At the revPBE level, trirutile MgO<sub>6</sub>Ta<sub>2</sub> shows a conventional cell volume of 214.6 Å³ and a number of formula units Z of 2.

According to HSE12, KNa4CuO2Se in P4/mmm has a conventional cell volume (Z = 1) of 186.7 Å³ and a volume per atom of 20.74 Å³.

At the r2SCAN+rVV10 level, (CO2)(TeF6) in P-1 shows a cell volume (Z = 2) of 283.4 Å³.

According to r2SCAN, orthorhombic Ga<sub>2</sub>IrSc in #63 has a volume of the conventional unit cell (Z = 4) of 267.4 Å³ and a volume per atom of 16.71 Å³.